DFT results

Calculations on monoclinic O11 Sm2 Te4 (space group C2/c, monoclinic) with DFT-r2SCAN yield a unit cell volume of 1026 Å³, a number of atoms in the cell of 68 and a volume per atom of 15.09 Å³. With DFT-PBEsol, we obtain for Ba2SnBiO6 (space group Fm-3m) a unit cell volume of 612.6 Å³, a number of atoms in the cell of 40 and a volume per atom of 15.31 Å³. With DFT-PBE, we obtain for fresnoite (Ba2TiSi2O8) a unit cell volume (26 atoms) of 393.0 Å³. Calculations on hexagonal As1 Ca1 Cd1 Cl1 (space group P-6m2, hexagonal) with DFT-PBE yield a unit cell volume of 117.6 Å³, a number of formula units Z of 1 and a volume per atom of 29.40 Å³. Calculations on Sr2MoCrO6 (space group P4/mmm) with DFT (LDA) (remark: not the ground state) yield a unit cell volume of 114.3 Å³ and a number of atoms in the cell of 10. Calculations on cubic N64 Ta63 Zr1 (space group Fm-3m, cubic) with DFT-r2SCAN yield a unit cell volume of 5484 Å³ and a number of atoms in the cell of 512. With DFT-r2SCAN, we obtain for tetragonal Mg8 Pd1 (space group I4/mmm, tetragonal) a unit cell volume (Z = 2) of 370.4 Å³. Calculations on YThGe2 (space group Amm2) with DFT-r2SCAN yield a unit cell volume of 196.4 Å³ and a number of atoms in the cell of 8. With DFT-r2SCAN, we obtain for tetragonal Al2 Ba1 Mg3 Nb2 O12 (space group I4mm, tetragonal) a unit cell volume of 515.9 Å³, a number of formula units Z of 2 and a volume per atom of 12.90 Å³. Calculations on 2H-AgGaO2 (space group P6_3/mmc, hexagonal) with PBE+D4 yield a unit cell volume of 97.76 Å³ and a number of formula units Z of 2. Calculations on B5P3As2 (space group Imm2) with DFT-r2SCAN yield a unit cell volume (Z = 2) of 248.7 Å³. With DFT-r2SCAN, we obtain for monoclinic In4 Mg7 (space group C2/m, monoclinic) a unit cell volume of 496.5 Å³, a number of atoms in the cell of 22 and a volume per atom of 22.57 Å³. Calculations on Pb2CdF6 (space group P-3m1) with DFT-r2SCAN yield a unit cell volume (Z = 1) of 142.7 Å³. With DFT-PBEsol, we obtain for cubic Li1 Pt1 Rh1 Sc1 (space group F-43m, cubic) a unit cell volume (16 atoms) of 233.7 Å³ and a volume per atom of 14.61 Å³. Calculations on Sn2HgZnS4 (space group Cm) with MACE-MPA-0 (machine-learned potential) yield a unit cell volume of 403.3 Å³ and a number of atoms in the cell of 16. With DFT-PBEsol, we obtain for hexagonal Ge1 In6 S1 (space group P-6m2, hexagonal) a unit cell volume (Z = 1) of 235.0 Å³. With DFT (LDA), we obtain for trigonal Co2 Ni1 Ru3 (space group P-3m1, trigonal) (remark: doubtful) a unit cell volume of 70.14 Å³ and a number of atoms in the cell of 6. Calculations on Hf6Al3CN2 (space group C2/m) with DFT-HSE06 yield a unit cell volume of 383.3 Å³ and a number of atoms in the cell of 24. Calculations on monoclinic F6 Mo1 Tl1 (space group C2/m, monoclinic) with DFT-r2SCAN yield a unit cell volume (Z = 2) of 265.6 Å³. Calculations on orthorhombic Al2 Ga1 Ir2 Pd1 Ti3 (space group Amm2, orthorhombic) with GAM (remark: doubtful: it relaxed to a cell whose proportions differ from the given one's by over 8%) yield a unit cell volume (18 atoms) of 274.2 Å³ and a volume per atom of 15.23 Å³. Calculations on tetragonal Mo1 Ni1 Pt6 (space group P4/mmm, tetragonal) with DFT-r2SCAN yield a unit cell volume of 118.2 Å³, a number of atoms in the cell of 8 and a volume per atom of 14.78 Å³. Calculations on rhombohedral Al1 C1 Ti2 (space group R3m, rhombohedral) with DFT-r2SCAN yield a unit cell volume (hexagonal axes) of 166.4 Å³ and a number of formula units Z of 3. Calculations on rhombohedral As2 Cs3 Li3 (space group R-3m, rhombohedral) with DFT-PBEsol yield a unit cell volume (hexagonal axes) of 786.3 Å³ and a number of formula units Z of 3. Calculations on triclinic Co2 Mg2 O5 Zn1 (space group P1, triclinic) with PBE+U yield a unit cell volume of 98.00 Å³ and a number of formula units Z of 1.